formula	space group	system	method	remark	result	measured
ordered PbZr0.5Ti0.5O3	P4mm	-	G₀W₀@r2SCAN (with r2SCAN's spin-orbit coupling added)	-	theoretical minimum direct band gap (G0W0+SOC) 3.88 eV; theoretical offset of the smallest direct gap above the band gap in G0W0 with SOC 0.28 eV	-
Pt4MgY2Si3	P-4m2	-	r²SCAN	-	plasma energy ħω_p 4.28 eV; r.m.s. Fermi speed 5.32 ×10⁵ m/s; λ × ρ_0 14.5 ×10⁻¹⁶ Ω m²; ω_p,min 3.11 eV; maximum Drude plasma frequency 4.76 eV; ρλ along the most favorable axis 11.6 ×10⁻¹⁶ Ω m²	-
C16H20CaO12P2	P-1	-	r2SCAN+rVV10	-	average on-site force constant of Ca 150 N/m; average on-site force constant of H 230 N/m; average on-site force constant of C 794 N/m; average on-site force constant of P 960 N/m; average on-site force constant of O 445 N/m	-
zincblende MgTe	-	(100) face	r2SCAN+rVV10	-	γ_surf 0.64 J/m²	-
BaSr3O8	Pmm2	+2.25% shear strain between [001] and [100]	evGW0@r2SCAN	-	onset of the high-absorption region (α ≥ 10/μm) 7.213 eV; R at 589 nm 5.261 %; n(589 nm) 1.595; Im(ñ) at 589 nm 0.000; n(193 nm) 1.792; Im(ñ) at 193 nm 0.124	-
ordered In0.2Al0.8P	I-4	-	TPSS	doubtful: it includes the strain energy of another functional's geometry	ΔE_f -0.56 eV/atom	-
USr2S4	Pbam	-	r2SCAN+rVV10 shifted to the HSE06 gap	-	index of refraction along a at a wavelength of 589 nm 2.24; b-axis refractive index at 589 nm 2.26; refractive index n_c at 589 nm 2.38	-
Pt2HfS4Se2	P-3m1	-	r2SCAN+rVV10	-	average volume per atom 21.1 Å3/atom	-
MgKAs	P4/nmm	-	r2SCAN+rVV10	-	average Bader charge of K 0.75 e; average Bader charge of Mg 1.58 e; average Bader charge of As -2.32 e	-
SnRh2LaP	P4/nmm	-	r²SCAN	-	shear modulus G 50.0 GPa; Young's modulus 134 GPa; Poisson's coefficient ν 0.34; density ρ 8.67 g/cc; bulk modulus (K) 142 GPa; universal anisotropic index 0.97	-
InAu3Sc4	R-3m	-	HSE06	-	DOS within ~0.2 eV of E_F 0.497 states/eV per atom	-
Co2FeAl	Fm-3m	-1.2% uniaxial strain along [001]	PBEsol	-	lowest optical-branch frequency at the BZ center (negative for an imaginary mode) 249.0 cm^-1	-
CoPt2Cu	P4/mmm	-	r²SCAN	-	theoretical band gap 0.00 eV	-
NiCo2V	P4/mmm	-	r²SCAN	-	average volume per atom 10.9 Å3/atom	-
ZnCa2PN	P21/m	-	r²SCAN	-	density-of-states mass of conduction electrons 2.6 mₑ; conduction band effective density of states N_c at 300 K 1.1e+20 cm^-3; E_CB2 − E_CB1 0.00 eV; hole effective mass 0.35 mₑ; hole density-of-states effective mass 0.64 mₑ; N_V (300 K) 1.3e+19 cm^-3	-
ordered AuIn0.5Ga0.5	P21/m	(10-1) face, Au-terminated, with In beneath and, on the other side, Au-terminated, with 2 Ga beneath	r²SCAN	-	surface energy γ̄ (mean of top and bottom surfaces) 0.90 J/m²; mean surface stress (f_xx + f_yy)/2 (tension positive) -0.7 N/m	-
Al4CaO7	C2/c	-	r²SCAN	-	E_above_hull 3 meV per atom; cohesion energy 6.34 eV/atom; density ρ 2.90 g/cc	density = 2.92 g/cm³ (monoclinic)
InAuY2	Fm-3m	197Au Mössbauer spectrum	r²SCAN	-	quadrupole splitting ΔE_Q of Au 0.00 mm/s	-
KB2SbO6	R-3	molybdenum-on-antimony substitution (Mo_Sb), site fraction 1/4	HSE06	-	theoretical max. energy gap near E_F 2.145 eV; theoretical highest occupied to lowest unoccupied eigenvalue gap 2.145 eV; net spin magnetic moment per cell 1 Bohr magnetons; maximum atom-resolved spin moment 0.629 Bohr magnetons	-
CaPdF4	P21/c	-	r2SCAN shifted to the HSE06 gap	-	absorption threshold for vertical transitions at α = 1 μm⁻¹ 3.92 eV; theoretical absorption onset energy minus bandgap 0.03 eV; absorption threshold for vertical transitions at α = 10 μm⁻¹ 4.01 eV; direct absorption coefficient at 589 nm 0.00 per μm; ideal PCE at 0.5 μm absorber thickness (direct transitions only) 0.1 %	-
C16H15NO2S	P-1	-	HSE06	-	theoretical smallest valence-to-conduction band separation at the same k-point 3.65 eV; theoretical SOC-corrected band gap 3.59 eV	-
Fe4MnTi	P-3m1	-	r²SCAN	-	ΔE_f -0.03 eV/atom	-
hexagonal close-packed Os	-	-	r²SCAN	-	bulk modulus 437 GPa	bulk modulus = 395 GPa (hexagonal, helium pressure medium, high-pressure X-ray diffraction)
α-Al (100) on a tetragonal AgAlSe2 (110) substrate	-	-	r2SCAN+rVV10 with HSE06 band edges	this method failed a lab check: a barrier's change between two metals on one substrate	Schottky barrier height for electrons 0.728 eV; Schottky barrier height for holes 1.58 eV	-
VPt on AlGaN2(000-1)	-	-	r2SCAN with HSE06 band edges	this method failed its lab check	Schottky barrier height for electrons 2.17 eV; Schottky barrier height for holes 2.02 eV	-
PaSeBr2	P21/m	-	r2SCAN+rVV10	-	net magnetic moment μ 0.00 μB/atom	-
Co6MgAs3P	P-6m2	-	r²SCAN	-	ΔE_f -0.29 eV/atom	-
KAlH4P4O14	P-1	-	r2SCAN+rVV10	-	K-site V_zz -3.56 ×10²¹ V/m²; K-site field-gradient asymmetry parameter 0.34; magnitude of C_Q(K) 5.19 MHz; highest nuclear quadrupole resonance frequency of potassium 2.64 MHz; Al-site V_zz 0.58 ×10²¹ V/m²; Al-site field-gradient asymmetry parameter 0.37	-
MoTeO6	P21/c	element: O	r2SCAN+U	-	formation energy of a surface O vacancy -0.86 eV	-
WIn2O7	C2/c	-	r2SCAN+rVV10	-	density ρ 6.84 g/cc; signed distance to the hull of all other phases (positive above) 72 meV per atom; cohesion energy 5.20 eV/atom	-
Zr5Si3 on AlSb(110)	-	-	r2SCAN with HSE06 band edges	this method failed a lab check: a barrier's change between two contacts on one III–V crystal; this method failed a lab check: a barrier's change between two nitrides or other such compounds on Si or Ge	Schottky barrier height for electrons 0.77 eV; Schottky barrier height for holes 0.80 eV	-
LaSbS2Br2	P21/c	-	r2SCAN+rVV10	-	electron effective mass at 26° from the normal to the bc plane 2.1 mₑ; electron m* at 2° relative to [10−1] 2.8 mₑ; electron effective mass m_e* along the b direction 5.4 mₑ	-